Calculated properties

We ran HSE06 with independent particles on FeF3 (space group P6_322) (wavelength: 193) and found that its absorption coefficient at 193 nm on HSE06's bands is 33.60 per μm, its electronic permittivity by independent particles on HSE06's bands is 2.52 and its Abbe number on HSE06's bands is 35.5.